Computed values

Task: estimate the r2SCAN result for orthorhombic Hf3S4 in Cmmm.
Answer: volume of the unit cell (Z = 2) 264.7 Å³

Q: What does rVV10 give for monoclinic In4Se3S in Pm?
A: The cell volume (8 atoms) is 238.6 Å³.

Q: What does r2SCAN give for Ta2Nb7 in C2/m?
A: The cell volume V (Z = 2) is 324.7 Å³.

Task: estimate the PBEsol result for hexagonal Al5Ru3 in P-6m2.
Answer: unit cell volume 115.3 Å³ and number of atoms in the cell 8

Task: estimate the PET-OMAD-S (machine-learned potential) result for orthorhombic TaSiC2 in Pmm2.
Answer: cell volume V (Z = 1) 45.52 Å³

Q: What does HSE06 give for rhombohedral NbY6Se12 in R-3?
A: The unit cell volume (hexagonal axes, 57 atoms) is 1517 Å³.

Q: What does optB86b-vdW give for cubic C in Fd-3m?
A: The volume of the conventional unit cell (8 atoms) is 45.44 Å³ and the volume per atom is 5.680 Å³.

Task: estimate the r2SCAN result for B2 GaNi in Pm-3m.
Answer: cell volume (Z = 1) 23.84 Å³

Q: What does r²SCAN+U give for perovskite VNaF3?
A: The unit cell volume is 243.4 Å³ and the number of formula units Z is 4.

Q: What does PET-OMat-S (machine-learned potential) give for tetragonal MoCeBa2S6 in P4/mmm?
A: The volume of the conventional unit cell (10 atoms) is 262.8 Å³ and the volume per atom is 26.28 Å³.

Q: What does r2SCAN give for B2 LaMg in Pm-3m?
A: The volume of the unit cell is 63.30 Å³, the number of formula units Z is 1 and the volume per atom is 31.65 Å³.

Q: What does PBEsol give for rhombohedral MgTe2 in R-3m?
A: The unit cell volume (hexagonal axes) is 290.7 Å³, the number of atoms in the cell is 9 and the volume per atom is 32.30 Å³.

Task: estimate the rev-vdW-DF2 result for triclinic Cs2In2Te6O16 in P-1.
Answer: cell volume (26 atoms) 469.0 Å³ and volume per atom 18.04 Å³

Task: estimate the PBEsol result for Hf3Fe6Sn2C in P-3m1.
Answer: volume of the unit cell 159.6 Å³ and number of atoms in the cell 12

Task: estimate the r2SCAN result for trigonal Al3In3N5Sb in P3m1.
Answer: unit cell volume 184.8 Å³, number of formula units Z 1 and volume per atom 15.40 Å³

Task: estimate the r2SCAN result for cubic ThRa6O8 in Fm-3m.
Answer: conventional cell volume 1441 Å³, number of formula units Z 4 and volume per atom 24.02 Å³

Q: What does PBEsol give for tetragonal PdNiCo10Mn8 in I4/mmm?
A: The conventional cell volume (Z = 2) is 446.2 Å³ and the volume per atom is 11.15 Å³.

Q: What does MACE-MPA-0 (machine-learned potential) give for tetragonal Ga2Au4FeMn in P4/mmm (remark: doubtful: it relaxed to a cell whose proportions differ from the given one's by over 8%)?
A: The cell volume V is 131.2 Å³ and the number of atoms in the cell is 8.

Task: estimate the SevenNet-0 (machine-learned potential) result for trigonal PdLiRbF6 in P312.
Answer: unit cell volume (9 atoms) 151.8 Å³

Task: estimate the r²SCAN+D3 result for cubic perovskite CaRbF3.
Answer: unit-cell volume (Z = 1) 87.05 Å³ and volume per atom 17.41 Å³

Q: What does optB86b-vdW give for orthorhombic SiAsS in Pnna?
A: The volume of the conventional unit cell is 550.8 Å³, the number of formula units Z is 8 and the volume per atom is 22.95 Å³.

Task: estimate the HSE06 result for Ca5P8 in C2/m.
Answer: unit-cell volume 585.1 Å³ and number of atoms in the cell 26

Q: What does r²SCAN+rVV10 give for Rb2Ge2SiO7 in Cc?
A: The unit-cell volume (48 atoms) is 760.3 Å³ and the volume per atom is 15.84 Å³.

Q: What does MACE-MPA-0 (machine-learned potential) give for orthorhombic Ga3IrLa in Fmm2?
A: The unit-cell volume (20 atoms) is 408.5 Å³.

Task: estimate the r2SCAN result for tetragonal Ce2La2O5Se2 in I4/mmm.
Answer: volume of the conventional unit cell (22 atoms) 460.7 Å³

Q: What does r2SCAN give for hexagonal ZnCoLa in P-62m?
A: The cell volume is 171.5 Å³, the number of formula units Z is 3 and the volume per atom is 19.06 Å³.

Task: estimate the r²SCAN+rVV10 result for Rb3TeBr in Pnma.
Answer: unit cell volume 826.8 Å³ and number of formula units Z 4

Task: estimate the CHGNet 0.3.0 (machine-learned potential) result for rutile HfO2.
Answer: unit cell volume 76.34 Å³ and number of formula units Z 2

Task: estimate the PBE result for monoclinic ZnPtHf4 in C2/m.
Answer: volume of the unit cell 236.5 Å³, number of atoms in the cell 12 and volume per atom 19.71 Å³

Q: What does r²SCAN+U give for monoclinic Hf2NiSrO6 in Pm?
A: The cell volume (80 atoms) is 1038 Å³.

Task: estimate the r2SCAN result for orthorhombic CoFe2 in Cmcm.
Answer: volume of the conventional unit cell (12 atoms) 137.9 Å³

Task: estimate the r2SCAN result for monoclinic AlTiO4H in Pm.
Answer: cell volume V (7 atoms) 60.27 Å³